Simulation summary

## BBe4N (I4_1/amd, tetragonal)
r²SCAN results
net moment m per formula unit: 0.00 μ_B

## Ge5La2Pd3 (Ibam, orthorhombic)
r²SCAN results
M_tot: 0.00 μB per formula unit

## Lu2Zn17 (R-3m, rhombohedral)
r²SCAN results
total magnetic moment: 0.00 μB per formula unit

## ZrOsTe (F-43m)
r²SCAN results
total spin moment: 0.00 μB per formula unit

## CuInMg30O72V16 (P3, trigonal)
r²SCAN results
magnetic moment: 0.00 μB/formula unit

## GaGe2Te (P-3m1, trigonal)
r2SCAN+D4 results
total magnetic moment per formula unit: 0.00 μB

## C4H8CuN2O6 (P2_1/c, monoclinic)
r2SCAN+U+rVV10 results
total magnetic moment: 0.00 μB/formula unit

## Ca5O6Sr (C2/m, monoclinic)
LDA results
total spin moment per formula unit: 0.00 μB